r2SCAN predicts that BaGeO₅Sn (C2/c, no. 15) (remark: without LO-TO splitting) has a highest-frequency Γ mode without LO–TO splitting of 817 cm-1. r2SCAN+rVV10 with HSE06 band edges predicts that AgLaOS (102) (P4/nmm) on Ag₂O (110) (Pn3̄m) has a valence band lineup (AgLaOS measured from Ag₂O) of 0.01 eV and a conduction band lineup (AgLaOS measured from Ag₂O) of 1.37 eV. r2SCAN+U+rVV10 gives Cl₆KRbV (C2, no. 5) a density of states effective mass for electrons of 4.7 mₑ, an effective density of states for electrons at T = 300 K of 2.5e+20 per cm³, an energy separation to the next conduction band of the same spin of 0.01 eV, an energy offset to the CBM of the other spin channel of 0.81 eV, a hole effective mass of 5.4 mₑ and a valence band DOS mass of 3.0 mₑ. r2SCAN+U+rVV10 predicts that MoSeCl3 (C2/c) has a single-axis rms displacement u_rms (Mo, 298 K) of 0.118 Å, a single-axis rms displacement u_rms (Se, 298 K) of 0.146 Å and a single-axis rms displacement u_rms (Cl, 298 K) of 0.149 Å. MACE-MPA-0 (machine-learned potential) predicts that Pb4CdSTe4 (R-3m) (+3% uniaxial strain along [1-100]) has a softest optical mode frequency at q = 0 (negative if unstable) of -28.63 cm-1. r2SCAN+rVV10 predicts that Br₆I₂Tl (C2/c, no. 15) has a calculated band gap with SOC of 0.00 eV. PBEsol gives AgBSe₂ (Cc, no. 9) (P = 8 GPa) a softest optical mode frequency at q = 0 (negative if unstable) of 49.72 cm-1. HSE06+D3(BJ) gives InS₃Si (P3̄1m, no. 162) a CBM effective mass of 0.21 mₑ. r2SCAN gives the InRhS₃ (001) surface (I4₁/amd, no. 141) a surface energy of 0.67 J/m². HSE06 gives Al₂FeIn (I4/mmm, no. 139) a magnetic moment per atom of 0.74 μB/atom. r2SCAN gives Sc2LiAgS4 (Ima2) a heat of formation of -1.68 eV per atom. r2SCAN with HSE06 band edges predicts that the interface between TiN and InP (110) (remark: this method failed a lab check: a barrier's change between two contacts on one III–V crystal; this method failed a lab check: a barrier's change between two nitrides or other such compounds on Si or Ge) has an electron Schottky barrier of 0.25 eV and a hole Schottky barrier of 1.09 eV. r2SCAN+rVV10 predicts that Ir₃Te₈ (R3̄, no. 148) has a NN Ir–Te separation of 2.66 Å. r2SCAN+rVV10 gives Mg2HfN2 (R-3m) a mass per unit volume of 6.34 g/cc, a formation energy with respect to competing phases of 107 meV/atom, a cohesive energy of 5.27 eV per atom and a density of states at the Fermi level of 0.14 per eV per atom. r2SCAN+rVV10 gives Sb₃Sr (C2/m, no. 12) an imaginary dielectric function ε2 (interband only) at 0.5 eV of 7.9, an imaginary dielectric function ε2 (interband only) at 0.75 eV of 8.7, an imaginary dielectric function ε2 (interband only) at 1 eV of 7.6, an imaginary dielectric function ε2 (interband only) at 1.25 eV of 9.3, an imaginary dielectric function ε2 (interband only) at 1.5 eV of 13 and an imaginary dielectric function ε2 (interband only) at 2 eV of 19. r2SCAN gives B₂Ru₃Y (P6/mmm, no. 191) an Y 4d projected DOS at the Fermi level (states/eV per Y atom) of 0.15, a Ru 4d projected DOS at the Fermi level (states/eV per Ru atom) of 1.01 and a B 2p projected DOS at the Fermi level (states/eV per B atom) of 0.13. r2SCAN predicts that 99Ru Mössbauer spectroscopy of IrNbRuZn (F4̄3m, no. 216) has a ruthenium isomer shift referenced to metallic ruthenium of -0.38 mm/s and a Ru Mössbauer quadrupole coupling constant e²qQ of 0.00 mm/s. r2SCAN gives B₄NbZr (Immm, no. 71) a real permittivity ε′ at 633 nm of -5.7 and an Im(ε) at 633 nm of 15. TPSSh gives O₆ScY₃ (R3̄, no. 148) ([0001] axis strained uniaxially by +3%) a calculated minimum direct band gap of 5.512 eV. PBEsol+DMFT at 600 K with a fixed double counting predicts that FeSbTe (P2₁/c, no. 14) has a magnetic-ion share of the DMFT DOS at the gap edge where that share is smaller (0 if gapless or if a wide band sets the gap) of 0.00 %. r2SCAN predicts that Cu₂InSe₃ (Cc, no. 9) has a Cu 3d projected DOS at the Fermi level (states/eV per Cu atom) of 0.56, an In 5s projected DOS at the Fermi level (states/eV per In atom) of 0.013, an In 5p projected DOS at the Fermi level (states/eV per In atom) of 0.050 and a Se 4p projected DOS at the Fermi level (states/eV per Se atom) of 0.51. r2SCAN predicts that CaPd2Au5 (Pbam) has a DOS at EF with SOC of 0.26 per eV per atom. r2SCAN with HSE06 band edges predicts that substitutional silicon on the nitrogen site in CCl₂N₂Sr₂ (C2/m, no. 12) (defect formation energy minimized over growth conditions) (remark: further charges may be stable) has a defect formation energy at the valence band maximum (q = +1) of 2.79 eV, a defect formation energy at the valence band maximum (q = 0) of 4.61 eV and a defect formation energy at the valence band maximum (q = -1) of 8.03 eV. DD-RSH-CAM gives W on Ta's site in β-Li3TaO4 (C2/c) a transition level ε(2−/3−) measured from the VBM of 6.74 eV and a transition level ε(2−/3−) measured down from the CBM of 1.21 eV. r2SCAN+rVV10 predicts that the Hg₇In₃₂IrSe₂₄ (001) surface (P1, no. 1) has a surface energy of 0.43 J/m². the Bethe-Salpeter equation (on r2SCAN's bands) gives CsO₁₂P₄Y (C2/c, no. 15) a Bethe-Salpeter binding energy Eb of the first singlet exciton of 1.077 eV, an energy of the first bright exciton relative to the lowest singlet exciton of 383 meV, an energy difference ΔE between the first non-dark singlet state and the lowest singlet state of 0.000 meV, a first bright exciton's total oscillator strength of 0.19 per nm³, an oscillator strength of the first bright exciton along its strongest polarization direction of 0.56 per nm³ and a singlet–triplet energy gap ΔEST of 90.0 meV. r2SCAN+rVV10 gives P₂S₆Sn₂ (R3̄, no. 148) (remark: elastically unstable) a 11 component of the elastic stiffness tensor in Voigt notation of 51.6 GPa, a 12 component of the elastic stiffness tensor in Voigt notation of 50.5 GPa, a 13 component of the elastic stiffness tensor in Voigt notation of 8.7 GPa, a 33 component of the elastic stiffness tensor in Voigt notation of 25.0 GPa, a 44 component of the elastic stiffness tensor in Voigt notation of 6.6 GPa and a 14 component of the elastic stiffness tensor in Voigt notation of 3.4 GPa. r2SCAN gives Ni₂PrSn₂ (I4/mmm, no. 139) a NN Ni–Sn separation of 2.50 Å and a NN Pr–Ni separation of 3.42 Å. HSE06 gives Ni4AgSb (C2/m) a heat of formation of 0.08 eV per atom. r2SCAN predicts that F₁₂K₄Mg₃Na (Im3̄m, no. 229) has a heat of formation of -3.25 eV per atom. r2SCAN gives Ni2Sn3 (P63/mmc) a color coordinate L* of 84, an a* of -3, a color parameter b* of 3 and a CIELAB chroma of 5. PBEsol+SOC gives Ni8B3C (P422) an electronic DOS in a window of about ±0.4 eV centered on the Fermi energy of 0.611 states/eV per atom.